Calculated properties

| Compound | Symmetry | Functional | Result |
|---|---|---|---|
| SiC | C2/c | HSE06 hybrid DFT | volume of the unit cell 1672 Å³; number of formula units Z 80 |
| monoclinic AgCa$_{15}$O$_{16}$ | C2/m | r2SCAN0 | volume of the unit cell (64 atoms) 867.8 Å³ |
| monoclinic CuTe | P2$_1$/c | r2SCAN+rVV10 | volume of the unit cell 186.6 Å³; number of formula units Z 4; volume per atom 23.33 Å³ |
| monoclinic VPaO$_5$ | P2$_1$/c | r2SCAN meta-GGA | volume of the unit cell 380.5 Å³; number of formula units Z 4; volume per atom 13.59 Å³ |
| MgSc3Ru6Ni2 | R3m | GGA-PBEsol | volume of the unit cell (hexagonal axes, 36 atoms) 543.5 Å³; volume per atom 15.10 Å³ |
| rhombohedral BiLa$_2$Te | R$\bar{3}$m | r2SCAN meta-GGA | volume of the unit cell (hexagonal axes, 12 atoms) 427.4 Å³; volume per atom 35.62 Å³ |
| rhombohedral Rh$_3$Ca$_2$Sb | R$\bar{3}$m | PET-OMAD-S (machine-learned potential) | volume of the unit cell (hexagonal axes) 334.7 Å³; number of atoms in the cell 18 |
| tetragonal AlAu$_2$Sc$_2$ | P4/mbm | r2SCAN meta-GGA | volume of the unit cell (10 atoms) 194.1 Å³; volume per atom 19.41 Å³ |